Task: estimate the r²SCAN+rVV10 result for a (110) slab of Ti3NbRu4 (P4/mmm) (4.3-Å-thick slab).
Answer: surface energy per unit area 2.74 J/m2